DFT results

| Crystal | Space group | Case | Functional | r2SCAN first phonon gap ω_top/ω_bottom (no gap = 1) | ZPVE (r²SCAN) [meV/atom] | Lattice vibrational entropy (r2SCAN, T = 298 K) [J/(mol K)] | r2SCAN mean phonon frequency ⟨ω⟩ of the F sublattice [1/cm] | Mean force constant of F (r2SCAN) [N/m] |
|---|---|---|---|---|---|---|---|---|
| Rb2NaBiF6 | P21/c | element: F | r2SCAN, harmonic | 1.13 | 30.2 | 386 | 194 | 60 |